{"compound": "CaAl2Te4", "space_group": "I422", "method": "r²SCAN", "volume of the conventional unit cell [Å³]": 449.0, "number of atoms in the cell": 14, "volume per atom [Å³]": 32.07}
{"compound": "Ti₂Hg₂N", "space_group": "R3̄m", "method": "r²SCAN", "volume of the conventional unit cell (hexagonal axes, Z = 9) [Å³]": 728.6}